DFT results

Task: estimate the MACE-MPA-0 (machine-learned potential) result for Cd4LaGd3Pd8 (Pm-3m) (remark: doubtful: the cell and its end members may not have kept one structure).
Answer: mixing energy relative to CdLaPd2 and CdGdPd2 in the R-3m structure 11.32 meV per atom